{"compound": "verbeekite (PdSe2)", "method": "r2SCAN", "volume of the unit cell [Å³]": 252.1, "number of atoms in the cell": 12}